Computed values

tetragonal Ni8In2As (P4/mmm) | DFT (r2SCAN) | Ni 3d contribution to N(EF) in states per eV per Ni atom 0.75 | In 5s contribution to N(EF) in states per eV per In atom 0.092 | In 5p contribution to N(EF) in states per eV per In atom 0.11 | As 4s contribution to N(EF) in states per eV per As atom 0.011 | As 4p contribution to N(EF) in states per eV per As atom 0.20
orthorhombic Y3Ag2Al3 (Cmcm) | DFT (r2SCAN) | Y 4d contribution to N(EF) in states per eV per Y atom 0.82 | Ag 4d contribution to N(EF) in states per eV per Ag atom 0.070 | Al 3p contribution to N(EF) in states per eV per Al atom 0.51
monoclinic Ca2GaRhO6 (P21/c) | DFT (r2SCAN) | Ca 3d contribution to N(EF) in states per eV per Ca atom 0.039 | Ga 4s contribution to N(EF) in states per eV per Ga atom 0.011 | Ga 4p contribution to N(EF) in states per eV per Ga atom 0.033 | Rh 4d contribution to N(EF) in states per eV per Rh atom 1.73 | O 2p contribution to N(EF) in states per eV per O atom 0.25
trigonal SrIn2Sn2 (P-3m1) | DFT (r2SCAN) | Sr 4d contribution to N(EF) in states per eV per Sr atom 0.11 | In 5s contribution to N(EF) in states per eV per In atom 0.091 | In 5p contribution to N(EF) in states per eV per In atom 0.087 | Sn 5s contribution to N(EF) in states per eV per Sn atom 0.021 | Sn 5p contribution to N(EF) in states per eV per Sn atom 0.19
SrMgAg (Pnma) | DFT (r2SCAN) | Sr 4d contribution to N(EF) in states per eV per Sr atom 0.80 | Ag 4d contribution to N(EF) in states per eV per Ag atom 0.027
tetragonal V4Pd5 (I4/mmm) | DFT (r2SCAN) | V 3d contribution to N(EF) in states per eV per V atom 0.95 | Pd 4d contribution to N(EF) in states per eV per Pd atom 0.21
rhombohedral CuMn3Sn2S8 (R3m) | DFT (r2SCAN) | Cu 3d contribution to N(EF) in states per eV per Cu atom 0.39 | Mn 3d contribution to N(EF) in states per eV per Mn atom 0.41 | Sn 5s contribution to N(EF) in states per eV per Sn atom 0.076 | Sn 5p contribution to N(EF) in states per eV per Sn atom 0.042 | S 3p contribution to N(EF) in states per eV per S atom 0.33
monoclinic Sc5VN6 (C2/m) | DFT (r2SCAN) | Sc 3d contribution to N(EF) in states per eV per Sc atom 0.072 | V 3d contribution to N(EF) in states per eV per V atom 1.37 | N 2p contribution to N(EF) in states per eV per N atom 0.085